Calculated properties

r²SCAN+D4 predicts that CuCO2F [I-42m] has a conventional cell volume of 551.2 Å³, a number of atoms in the cell of 40 and a volume per atom of 13.78 Å³. PBEsol+U predicts that SnGd [Pm-3m] has a unit cell volume of 53.25 Å³ and a number of formula units Z of 1. HSE06+D3 gives C6H10BrNO2 [P-1] a unit cell volume (Z = 2) of 382.0 Å³ and a volume per atom of 9.550 Å³. DFT-LDA gives TiMgO3 [Cmcm] a volume of the conventional unit cell of 186.6 Å³ and a number of formula units Z of 4. GGA-PBEsol predicts that Cu3SbTe3S [Cm] has a cell volume V (Z = 2) of 399.2 Å³ and a volume per atom of 24.95 Å³. r2SCAN meta-GGA predicts that Ca3Cu2 [P4/mbm] has a volume of the conventional unit cell of 261.7 Å³ and a number of formula units Z of 2. SevenNet-l3i5 (machine-learned potential) gives Sc3HfSn2C2 [P3m1] a unit-cell volume (8 atoms) of 146.4 Å³ and a volume per atom of 18.30 Å³. r2SCAN meta-GGA gives rutile NbO2 a volume of the unit cell (Z = 2) of 70.62 Å³ and a volume per atom of 11.77 Å³.